1. Mn3Fe3PtCo (P4mm, no. 99): DFT (PBEsol) (remark: doubtful) volume of the conventional unit cell 88.39 Å³, number of atoms in the cell 8